Calculated properties

[DFT (r2SCAN)] Ca2Au3InGe4 (P-4m2, tetragonal): Re ε_r at 633 nm wavelength = 2.7, imaginary permittivity ε″ at 633 nm = 21
[DFT (r2SCAN)] MgCu5Au7 (Imm2, orthorhombic): Re ε_r at 633 nm wavelength = -13, imaginary permittivity ε″ at 633 nm = 9.1
[DFT (r2SCAN)] LaPdBeN (P4/nmm, tetragonal): Re ε_r at 633 nm wavelength = 3.5, imaginary permittivity ε″ at 633 nm = 6.2
[DFT (r2SCAN)] Y3Ni2Si2 (Immm, orthorhombic): Re ε_r at 633 nm wavelength = -3.8, imaginary permittivity ε″ at 633 nm = 14
[DFT (r2SCAN)] YRuP (P-62m, hexagonal): Re ε_r at 633 nm wavelength = 9.5, imaginary permittivity ε″ at 633 nm = 18
[DFT (r2SCAN)] SrCa4Pd (Immm, orthorhombic): Re ε_r at 633 nm wavelength = -7.5, imaginary permittivity ε″ at 633 nm = 4.1
[DFT (r2SCAN)] Sc2AuGa2 (P4/mbm): Re ε_r at 633 nm wavelength = 5.4, imaginary permittivity ε″ at 633 nm = 20
[DFT (r2SCAN)] Eu2Cu6P5 (I4/mmm, tetragonal): Re ε_r at 633 nm wavelength = 8.3, imaginary permittivity ε″ at 633 nm = 11
[DFT (r2SCAN)] hcp In: Re ε_r at 633 nm wavelength = -44, imaginary permittivity ε″ at 633 nm = 11
[r2SCAN+rVV10] TbTe3 (Cmcm): Re ε_r at 633 nm wavelength = -3.1, imaginary permittivity ε″ at 633 nm = 2.7
[DFT (r2SCAN)] La2Rh3AlSi4 (P-4m2, tetragonal): Re ε_r at 633 nm wavelength = -0.69, imaginary permittivity ε″ at 633 nm = 11
[DFT (r2SCAN)] Rh8Al (I4/mmm, tetragonal): Re ε_r at 633 nm wavelength = -25, imaginary permittivity ε″ at 633 nm = 28
[DFT (r2SCAN)] BaCuGaGe2 (I-4m2): Re ε_r at 633 nm wavelength = 8.2, imaginary permittivity ε″ at 633 nm = 23
[DFT (r2SCAN)] MgZr2Pt9 (P4/mmm): Re ε_r at 633 nm wavelength = 15, imaginary permittivity ε″ at 633 nm = 39
[DFT (r2SCAN)] Zr3RuIr2Ga3 (P-62m): Re ε_r at 633 nm wavelength = 17, imaginary permittivity ε″ at 633 nm = 13
[DFT (r2SCAN)] BaMgAg2Zn2 (P-3m1, trigonal): Re ε_r at 633 nm wavelength = -11, imaginary permittivity ε″ at 633 nm = 13